Calculated properties

* Rb$_2$H$_3$PO$_8$Se in No. 7: r2SCAN stiffness coefficient c$_{11}$ 39.4 GPa, stiffness coefficient c$_{12}$ 14.0 GPa, stiffness coefficient c$_{13}$ 11.8 GPa, stiffness coefficient c$_{22}$ 56.6 GPa, stiffness coefficient c$_{23}$ 13.2 GPa, stiffness coefficient c$_{33}$ 39.0 GPa
* IrGe in No. 62: r2SCAN stiffness coefficient c$_{44}$ 72.0 GPa, stiffness coefficient c$_{55}$ 77.0 GPa, stiffness coefficient c$_{66}$ 96.9 GPa
* Zn$_3$Fe$_2$ in No. 139: r2SCAN stiffness coefficient c$_{11}$ 266 GPa, stiffness coefficient c$_{12}$ 23.5 GPa, stiffness coefficient c$_{13}$ 89.8 GPa, stiffness coefficient c$_{33}$ 178 GPa, stiffness coefficient c$_{44}$ 68.7 GPa, stiffness coefficient c$_{66}$ 8.4 GPa
* C$_6$H$_{12}$MnN$_8$O$_2$ in No. 15: r2SCAN+rVV10 stiffness coefficient c$_{44}$ 5.5 GPa, stiffness coefficient c$_{55}$ 11.7 GPa, stiffness coefficient c$_{66}$ 3.2 GPa, stiffness coefficient c$_{15}$ 7.7 GPa, stiffness coefficient c$_{25}$ 5.1 GPa, stiffness coefficient c$_{35}$ 1.9 GPa
* Ni$_2$VTi$_3$ in No. 51: r2SCAN stiffness coefficient c$_{44}$ 10.9 GPa, stiffness coefficient c$_{55}$ 42.2 GPa, stiffness coefficient c$_{66}$ 60.4 GPa
* Cu$_2$Er$_2$O$_5$ in No. 33: r2SCAN and HSE06 stiffness coefficient c$_{44}$ 52.7 GPa, stiffness coefficient c$_{55}$ 76.0 GPa, stiffness coefficient c$_{66}$ 35.4 GPa
* ZnAg$_2$F$_4$ in No. 55: r2SCAN stiffness coefficient c$_{11}$ 166 GPa, stiffness coefficient c$_{12}$ 72.4 GPa, stiffness coefficient c$_{13}$ 73.0 GPa, stiffness coefficient c$_{22}$ 66.2 GPa, stiffness coefficient c$_{23}$ 45.0 GPa, stiffness coefficient c$_{33}$ 99.8 GPa
* Mn$_{17}$Si$_2$C$_4$ in No. 11: r2SCAN stiffness coefficient c$_{44}$ 94.0 GPa, stiffness coefficient c$_{55}$ 89.5 GPa, stiffness coefficient c$_{66}$ 80.2 GPa, stiffness coefficient c$_{15}$ -3.1 GPa, stiffness coefficient c$_{25}$ -17.3 GPa, stiffness coefficient c$_{35}$ -5.6 GPa